| Formula | Symmetry | System | Theory | Remark | Result | expt. |
|---|---|---|---|---|---|---|
| C10H10LiNO3 | C2, monoclinic | - | r2SCAN+rVV10 and r2SCAN | - | frequency of the strongest IR mode 1636 cm^-1; intensity of the strongest IR band 479 km/mol; sum of infrared (IR) band intensities 6386 km/mol; maximum polar-mode LO frequency ω_LO 3192 cm^-1 | - |
| Cs2SeS4 | C2, monoclinic | - | HSE06+D3 | - | E_form -0.7 eV atom⁻¹ | - |
| AlSr2SbTe5 | Cmc21, orthorhombic | T/K = 300 | r2SCAN+rVV10 | - | lattice thermal conductivity κ_L of an individual 100 nm crystallite along the a axis 1.4 W/(m·K); lattice contribution to the thermal conductivity along b within one grain of size 100 nm 0.42 W/(m·K); intragrain lattice thermal conductivity along c for a grain size of 100 nm 0.57 W/(m·K) | - |
| BiNaSSe | R3m, rhombohedral | - | GGA-PBEsol | - | low-frequency dielectric constant 38 | - |
| ZnGaInO4 | P2/m, monoclinic | Al_Ga-V_Ga pair, compositionally ordered alloy | HSE | the host may rearrange around Al_Ga–v_Ga(0); Al_Ga–v_Ga can rearrange into a lower defect | metastable ε(-1/0) − E_v 1.85 eV; metastable E_c − ε(-1/0) 1.13 eV | - |
| Be2Li2PSb | P4mm, tetragonal | - | r²SCAN | - | CBM effective mass 0.32 m_0 | - |
| InZn3CuS5 | P1, triclinic | - | r²SCAN | - | elastic tensor component C44 30.7 GPa; elastic tensor component C55 26.4 GPa; elastic tensor component C66 26.6 GPa; elastic tensor component C14 0.0 GPa; elastic tensor component C15 0.0 GPa; elastic tensor component C16 0.0 GPa | - |
| Er2OS2 | P21/c, monoclinic | - | HSE | - | D_calc 7.40 g cm⁻³; energy relative to competing phases 19 meV per atom | - |
| C36 Laves phase Co2Ti | - | - | r²SCAN | - | avg. Bader charge (Ti) 1.33 e; avg. Bader charge (Co) -0.67 e | - |
| monoclinic CoGeO3 | - | - | r2SCAN+U | - | minimum germanium–oxygen bond distance d_min 1.72 Å; minimum cobalt–oxygen bond distance d_min 2.02 Å | - |
| C28H24N2S2 | P-1 | - | r2SCAN+rVV10 | - | bulk modulus divided by modulus of rigidity 3.06; longitudinal sound velocity v_L 3.58 km s⁻¹; transverse sound velocity 1.71 km s⁻¹; v_m 1.92 km s⁻¹; Debye temperature (Θ_D) 267 K; minimum lattice contribution to the thermal conductivity 0.85 W/(m·K) | - |
| BeZn4S5 | I-4m2, tetragonal | - | r²SCAN | - | optical dielectric constant 5.34; ε_ion 3.05; RI 2.31; linear birefringence 0.013; sub-bandgap reflectance 0.157; electronic polarizability 26.1 Å³ per formula unit | - |
| I41/a HfGeO4(112) on I41/amd HfSiO4(100) | - | - | r2SCAN+rVV10 | - | ideal work of separation (W_sep) 2.00 J/m2; shortest interatomic distance across the interface 1.82 Å; interface dipole 0.0992 eV | - |
| 4H-SiC | P63mc, hexagonal | P_C-Ti_Si pair | r²SCAN | at or just beyond a band edge in HSE06 | ε(-1/0) − E_v 2.68 eV | - |
| CoSi | P21/c | - | r²SCAN | - | volume-specific absorption cross-section σ_abs/V of a small sphere in H₂O (400–700 nm) 12 μm²/μm³; volume-specific absorption cross-section σ_abs/V of a small sphere in H₂O (700–1350 nm) 3.8 μm²/μm³ | - |
| cubic CaSiO3 perovskite | Pm-3m, cubic | +4.5% biaxial strain in (110), no Poisson relaxation | r²SCAN | doubtful: two programs disagree under PBEsol | low-frequency dielectric constant 55 | unstrained CaSiO3 (wollastonite, P-1): static permittivity 6 |
| K2NiF4-type Ca2SiO4 | - | Ca_i | r2SCAN with HSE06 band edges | further charges may be stable | ε(+1/+2) − E_v 5.16 eV; E_c − ε(+1/+2) 0.97 eV; ε(0/+1) − E_v 5.64 eV; E_c − ε(0/+1) 0.49 eV | - |
| Sc5Ir4Cu | P4/mmm | - | r²SCAN | - | density of electronic states at ε_F 0.30 per eV per atom | - |
| wolframite-type TaScO4 | - | N_O, 4g (0.28, 0.39, 0.06), in the defect's most favourable growth limit | r2SCAN with HSE06 band edges | - | defect formation energy at the valence band maximum (q = +3) -2.63 eV; defect formation energy at the valence band maximum (q = +2) -0.66 eV; defect formation energy at the valence band maximum (q = 0) 2.40 eV; defect formation energy at the valence band maximum (q = -1) 4.55 eV | - |
| Sn3V2S3Se7 | P3m1, trigonal | - | r2SCAN+D3(BJ) | - | net magnetization 0.1 Bohr magnetons per atom | - |
| Co2Si3 | P-3m1 | - | PBEsol+DMFT | - | max. long-lived d moment (PM state) 0.072 μ_B; largest unscreened (instantaneous) d-shell local moment 1.288 μ_B; mass enhancement factor 1.169 | - |
| WCs2S4 | Pnma, orthorhombic | - | r2SCAN+rVV10 | - | per-atom electron population of the occupied Cs(5p) states 6.0; VBM-referenced center of mass of the occupied Cs 5p partial DOS -7.16 eV; per-atom electron population of the occupied W(5d) states 4.6; per-atom electron population of the occupied S(3p) states 4.7; VBM-referenced center of mass of the occupied S 3p partial DOS -1.64 eV | - |
| WSrON2 | P1, triclinic | - | r2SCAN + spin-orbit coupling | - | spin-orbit-induced spin splitting in the valence band 0.00 meV; spin splitting of the conduction band 19 meV; linear spin-splitting coefficient of the conduction band 0.31 eV Å | - |
| CoGeOSe | Pca21, orthorhombic | - | r²SCAN | - | electron effective mass along b 1.8 m_0; effective mass of electrons along the crystallographic a axis 2.7 m_0; electron mass parallel to the c-axis 10 m_0 | - |